DFT results

- IrAg2Ga8 [#12]: r2SCAN volume of the conventional unit cell (22 atoms) 389.4 Å³, volume per atom 17.70 Å³
- MoMnAs [#215]: PET-OMat-S (machine-learned potential) volume of the conventional unit cell 188.4 Å³, number of atoms in the cell 12
- PbGe7Te8 [#160]: r²SCAN+rVV10 volume of the conventional unit cell (hexagonal axes, 48 atoms) 1361 Å³, volume per atom 28.36 Å³
- Ca7SnNb8F48 [#8]: r2SCAN volume of the conventional unit cell 2383 Å³, number of formula units Z 2
- BaCdSbF [#129]: PBEsol volume of the conventional unit cell (Z = 2) 199.5 Å³
- Fe3Pt2Cu [#65]: r²SCAN+rVV10 volume of the conventional unit cell 157.2 Å³, number of atoms in the cell 12
- Ru3NiSi4 [R3]: PBEsol volume of the conventional unit cell (hexagonal axes, Z = 3) 299.0 Å³, volume per atom 12.46 Å³
- Ba3MgTe4 [#194]: r2SCAN volume of the conventional unit cell (Z = 2) 621.0 Å³
- Pd5Au2Te [#139]: PBEsol volume of the conventional unit cell 254.5 Å³, number of atoms in the cell 16
- Ga4P3Sb [#215]: r2SCAN volume of the conventional unit cell (8 atoms) 177.7 Å³
- Cu3AsSe4 [I-42m]: r2SCAN volume of the conventional unit cell (16 atoms) 342.2 Å³
- NaAgF4 [#36]: r²SCAN+rVV10 volume of the conventional unit cell (24 atoms) 318.7 Å³
- GaAl3P3As [#160]: LDA volume of the conventional unit cell (hexagonal axes) 494.2 Å³, number of atoms in the cell 24
- MgCd3Te4 [#221]: LDA volume of the conventional unit cell 212.1 Å³, number of formula units Z 1
- LaScF6 [#225]: HSE06 volume of the conventional unit cell (Z = 4) 661.2 Å³, volume per atom 20.66 Å³
- LuB3C3 [R-3c]: r2SCAN volume of the conventional unit cell (hexagonal axes) 459.5 Å³, number of formula units Z 6
- CdHg2ZnS3Se [#6]: PBEsol volume of the conventional unit cell 194.3 Å³, number of atoms in the cell 8
- MgSeO3 [#62]: PBE volume of the conventional unit cell 236.4 Å³, number of formula units Z 4
- V2PtS4Se2 [#156]: rVV10 volume of the conventional unit cell (Z = 1) 177.0 Å³, volume per atom 19.67 Å³
- V2FeGe [#11]: r2SCAN volume of the conventional unit cell (8 atoms) 103.8 Å³, volume per atom 12.98 Å³
- Sc2InAlN4 [#65]: rMS-RPBEl volume of the conventional unit cell 179.7 Å³, number of formula units Z 2
- RaLa2Fe2O7 [#139]: r²SCAN+U volume of the conventional unit cell (24 atoms) 328.6 Å³, volume per atom 13.69 Å³
- TbInO3 [P63cm]: r²SCANh volume of the conventional unit cell 420.6 Å³, number of formula units Z 6
- RbTbO2 [#166]: r²SCAN+rVV10 volume of the conventional unit cell (hexagonal axes) 205.1 Å³, number of formula units Z 3, volume per atom 17.09 Å³
- SrGaSiH [#156]: PBE volume of the conventional unit cell (4 atoms) 76.72 Å³
- HgGeTeO6 [#149]: r²SCANh volume of the conventional unit cell (9 atoms) 110.3 Å³
- Ga3AlP4 [#160]: PET-OMAD-S+D3(BJ) (machine-learned potential) volume of the conventional unit cell (hexagonal axes) 471.6 Å³, number of formula units Z 3
- MgPb2Sn3S6 [#123]: PET-MAD-S 1.6 (machine-learned potential) volume of the conventional unit cell 294.9 Å³, number of formula units Z 1
- Li3Hf4As5 [P-3m1]: r2SCAN volume of the conventional unit cell 209.2 Å³, number of atoms in the cell 12
- ZrNb3Fe4P4 [#6]: HSE06 volume of the conventional unit cell 151.5 Å³, number of formula units Z 1
- La6Mg20In3 [R-3m]: r2SCAN volume of the conventional unit cell (hexagonal axes, Z = 3) 2274 Å³
- Ag5Sn [#155]: MACE-MPA-0 (machine-learned potential) volume of the conventional unit cell (hexagonal axes) 341.3 Å³, number of formula units Z 3